Simulation summary

r2SCAN+rVV10 with HSE06 band edges run on F-43m SiC (111)A/P63mc AlN (0001)B stack, fit 2 finished: Ev(film) - Ev(substrate) = 2.35 eV, Ec(film) - Ec(substrate) = -1.07 eV [measured: the interface of AlN with SiC: valence band offset = 1.4 eV (in size, (0001) face); the interface of AlN with SiC (4H): conduction band offset = 1.7 eV (AlN's edge is the higher)]
r²SCAN run on Y2ScAg2 [P4/mbm] finished: Y 4d orbital occupancy per atom = 2.2, normalized first moment of the occupied Y 4d projected density of states about EF = -1.63 eV, Sc 3d orbital occupancy per atom = 1.6, normalized first moment of the occupied Sc 3d projected density of states about EF = -0.86 eV, Ag 4d orbital occupancy per atom = 9.7, normalized first moment of the occupied Ag 4d projected density of states about EF = -5.39 eV